DFT results

We ran r2SCAN with HSE06 band edges on Sr on Ag's site in AgZn2AlS4 in I-42m (in the growth that favours it most) and found that its formation energy (EF = Eg/2) is 1.96 eV. We ran r2SCAN shifted to the HSE06 gap on Na3Cd2SbO6 in C2/m and found that its n(589 nm, E ⊥ ab) is 1.84, its refractive index na at 589 nm is 1.92 and its RI at 589 nm (along b) is 1.92. We ran vdW-DF2 on intermetallic WIr₂Ni in I4/mmm and found that its wavenumber of the lowest-lying optical phonon at the Brillouin zone centre (negative if imaginary) is 110.2 cm^-1. We ran r2SCAN+rVV10 on Cu₃PTe₄ in I4̄2m and found that its modulus of rigidity is 26 GPa and its Young's modulus (Y) is 68 GPa. We ran r2SCAN+rVV10 on La₄PdPTe₂ in P2/m and found that its average volume per atom is 31 Å3/atom. We ran r2SCAN+rVV10 with HSE06 band edges on sodium fluoride (100) [Fm3̄m] contacted by hafnium carbide (100) [Fm3̄m] (remark: this method failed a lab check: a barrier's change between two metals on one substrate) and found that its φBn is 2.00 eV and its φBp is 6.84 eV. When a F dopant on an O site in strontium gold oxide (SrAu₂O₄) in I4₁/a is calculated with HSE, the transition level ε(+/0) measured from the VBM is 1.87 eV and the donor ionization energy (+/0) is 1.39 eV. We ran r²SCAN on lithium lanthanum sulfide (LiLaS₂) in P2₁/c and found that its average phonon frequency of the Li atoms is 322 cm^-1, its average phonon frequency of the La atoms is 109 cm^-1 and its average phonon frequency of the S atoms is 210 cm^-1. We ran r2SCAN+rVV10 on barium hafnium selenide (BaHfSe₃) in P6₃/mmc and found that its density of states at the Fermi level with spin-orbit coupling is 0.018 per eV per atom. We ran r²SCAN on intermetallic LaNiCu₂Ga in Imm2 and found that its width of the hyperbolic frequency range is 0.00 eV and its interband ε2 averaged over 800–2500 nm is 47. When silver indium aluminum oxide (Ag₂InAlO₄) in P3̄m1 is calculated with r²SCAN, the modulus of rigidity is 38.9 GPa, the Young's modulus (Y) is 107 GPa, the Poisson coefficient is 0.38, the ρ is 6.82 g/cc, the bulk modulus is 139 GPa and the universal anisotropy index A^U is 7.1. We ran r2SCAN+rVV10 with HSE06 band edges on aluminum antimonide (110) [F4̄3m] deposited on tantalum(V) nitride (001) [Cmcm] and found that its ΔEv (AlSb relative to Ta₃N₅) is 1.56 eV and its ΔEc (AlSb relative to Ta₃N₅) is 0.879 eV. When inverse perovskite Ti₃InC is calculated with r²SCAN, the unscreened plasma energy ħω_pl is 2.9 eV, the rms Fermi velocity is 0.28 ×10⁶ m/s, the N(EF) for both spins is 0.62 per eV per atom, the electron-phonon coupling parameter λep is 0.29, the λtr is 0.33 and the λtr-weighted median phonon energy is 24 meV. When the (001) surface of Ca4IrZn in C2/c (5.5 Å film) is calculated with HSE, the theoretical electronic band gap is 0.0 eV. We ran r²SCAN on Ag₂ZnSiS₄ in Pmn2₁ and found that its m*h,a is 0.53 mₑ, its effective hole mass parallel to b is 2.3 mₑ and its hole mass parallel to the c-axis is 3.1 mₑ. We ran MS-PBEl on intermetallic Zr₂MnZn in P4/mmm and found that its DOS within ~0.4 eV of EF is 0.746 states/eV per atom.